Simulation summary

CsSbO2 (space group C2/c) / full matrix elements in PBEsol, on HSE06's bands / μ_e from full e–ph matrix elements 9 cm²/(V s)
CsInO2 (space group R-3m), carriers: electrons / full matrix elements in PBEsol, on HSE06's bands / μ_e from full e–ph matrix elements 140 cm²/(V s)